[r2SCAN+rVV10] CuPtO2 in Pmna: unit-cell volume (8 atoms) = 93.20 Å³
[vdW-DF3-opt2] AgBr2 in C2/m: unit-cell volume = 163.9 Å³, number of formula units Z = 2
[r²SCAN] Sr7MgMn4Sb4O24 in P1: unit-cell volume (Z = 1) = 496.8 Å³, volume per atom = 12.42 Å³
[r2SCAN+SOC] AgInGa5 in P4/mmm: unit-cell volume = 138.3 Å³, number of atoms in the cell = 7
[LDA] Pb2Te3 in R-3m: unit-cell volume (hexagonal axes, 15 atoms) = 483.5 Å³
[GGA-PBEsol] La3Al3Si in Imm2: unit-cell volume = 361.8 Å³, number of atoms in the cell = 14, volume per atom = 25.84 Å³
[GGA-PBEsol] double perovskite strontium copper tungstate: unit-cell volume (20 atoms) = 246.2 Å³
[r²SCAN] Re16Al16Si15As in P4mm: unit-cell volume (48 atoms) = 649.0 Å³
[HSE] 1T-silicon ditelluride: unit-cell volume = 88.70 Å³, number of atoms in the cell = 3
[r²SCAN] Cu3Au-type Pt3Cd: unit-cell volume (Z = 1) = 64.20 Å³, volume per atom = 16.05 Å³
[r2SCAN+rVV10] SrDyAgSe3 in P21/m: unit-cell volume (Z = 2) = 309.6 Å³
[r2SCAN+rVV10] Al3AsTe3 in Cm: unit-cell volume (Z = 2) = 401.2 Å³, volume per atom = 28.66 Å³